DFT results

| formula | space group | method | lowest Γ-point phonon frequency excluding acoustic modes (imaginary reported as negative) [cm^-1] |
|---|---|---|---|
| CuNiZr4 | I422 | PBEsol | 112.3 |
| Co3Fe5Pd2 | P4/mmm | r²SCAN | 68.75 |